Computed values

Compound  Space group  Case  Theory  Remark  Result
ordered Ge0.75Si0.25  #11  ε_biax = -2% in the (001) plane  CHGNet 0.3.0 (machine-learned potential)  -  strain energy 3.518 meV/atom; mean in-plane stress σ∥ (positive = tensile) -1.194 GPa
In2Ga2As3Sb  P3m1  +1.6% uniaxial strain along [1-100], other dimensions held  DFT (r2SCAN)  -  strain energy 1.943 meV/atom; axial stress under uniaxial loading (tensile positive) 1.468 GPa
MnZnGa4O8  #216  ε_biax = -2% in the (111) plane  MACE-MPA-0 (machine-learned potential)  -  strain energy 8.777 meV/atom; mean in-plane stress σ∥ (positive = tensile) -6.496 GPa
TaV2MoO6  #146  ε_biax = -0.8% in the (0001) plane  PET-OMat-S (machine-learned potential)  doubtful: it relaxed to a cell whose proportions differ from the given one's by over 8%  strain energy 1.195 meV/atom; mean in-plane stress σ∥ (positive = tensile) -1.969 GPa
MnPt3  #123  ε_biax = +1.6% in the (001) plane  SevenNet-0 (machine-learned potential)  -  strain energy 5.385 meV/atom; mean in-plane stress σ∥ (positive = tensile) 3.599 GPa
praseodymium(III) oxide  #164  ε_biax = -3.6% in the (11-20) plane  MACE-MPA-0 (machine-learned potential)  -  strain energy 21.51 meV/atom; mean in-plane stress σ∥ (positive = tensile) -6.194 GPa
CuHg2AlSe4  #8  -1% axial strain in the [001] direction  DFT (r2SCAN)  -  strain energy 0.392 meV/atom; axial stress under uniaxial loading (tensile positive) -0.450 GPa
ordered In2Se2.5S0.5  #8  -1.2% axial strain in the [010] direction  rVV10  -  strain energy 0.898 meV/atom; axial stress under uniaxial loading (tensile positive) -0.917 GPa
Ge3SeTe2  P3m1  +2.4% biaxial strain in the (0001) plane  DFT (r2SCAN)  -  strain energy 8.617 meV/atom; mean in-plane stress σ∥ (positive = tensile) 2.140 GPa
Ru2Hf2C3  #12  +0.75% axial strain in the [001] direction  SevenNet-l3i5 (machine-learned potential)  -  strain energy 0.316 meV/atom; axial stress under uniaxial loading (tensile positive) 1.064 GPa
Tl3VO4  Imm2  +1.5% uniaxial strain along [100]  DFT (PBEsol)  -  strain energy 0.636 meV/atom; axial stress under uniaxial loading (tensile positive) 0.701 GPa
NaYIn2Br6  R3  +5.4% shear strain between [0001] and [11-20]  r2SCAN+rVV10+SOC  -  strain energy 2.031 meV/atom; shearing stress 0.333 GPa
gamma-indium monoselenide  #160  ε_biax = -3% in the (0001) plane  r2SCAN+D3(BJ)  -  strain energy 15.44 meV/atom; mean in-plane stress σ∥ (positive = tensile) -2.892 GPa
ordered Hg0.25Zn0.75S0.5Se0.5  #160  ε_biax = +1% in the (0001) plane  Stillinger-Weber (force field)  -  strain energy 1.547 meV/atom; mean in-plane stress σ∥ (positive = tensile) 1.115 GPa
AgBS2  I-42d  -3% biaxial strain in the (001) plane, other dimensions held  DFT (r2SCAN)  -  strain energy 23.36 meV/atom; mean in-plane stress σ∥ (positive = tensile) -8.152 GPa
Ba4Ge3O10  I4/mmm  +1.5% uniaxial strain along [110]  DFT (PBEsol)  -  strain energy 2.193 meV/atom; axial stress under uniaxial loading (tensile positive) 3.553 GPa